Computed values

Formula & Space group & Method & Remark & Total magnetic moment [μB per formula unit] \\
\hline
CaCu2F12 & P-4m2 & r2SCAN+rVV10 & - & 0.00 \\
Cs4SrV2O8 & R-3m & DFT-PBE & - & 0.00 \\
cubic YLa₃O₆ & Ia-3 & DFT-r2SCAN & - & 0.00 \\
rhombohedral AgGdO₂ & R-3m & DFT-PBEsol & other calculations of this phase find no net moment & 7.0 \\
Pb2MoO5 & C2/m & DFT-r2SCAN & - & 0.00 \\
hexagonal manganese antimonide & - & DFT-PBE & - & 3.19 \\
orthorhombic EuN₃F & Cmcm & DFT-r2SCAN & - & 7.0 \\
tetragonal CdPbCaF₆ & P4/nmm & r2SCAN+rVV10 & - & 0.00 \\